[r2SCAN+rVV10] PaI3Br (space group C2/m): net magnetic moment = 0.00 μB per formula unit
[DFT-r2SCAN] Pt4Cu3Sb (space group R-3m): net magnetic moment = 0.00 μB per formula unit
[DFT-PBEsol] FeAgO4 (space group I-4) (remark: another spin order may be lower): total spin moment = 0.99 μB/formula unit
[DFT-r2SCAN] Bi2CsF7 (space group P-3m1, trigonal): net magnetic moment = 0.00 μB/formula unit